First-principles data

[r2SCAN+D4] ScSe2 (space group P-3m1): conventional cell volume = 74.01 Å³, number of atoms in the cell = 3
[BEEF-vdW] half-Heusler RhMnSb: cell volume V = 232.1 Å³, number of atoms in the cell = 12